* AgErTe<sub>2</sub> [P-42<sub>1</sub>m], at 1 GPa: DFT-HSE06 net moment 0.75 μB/atom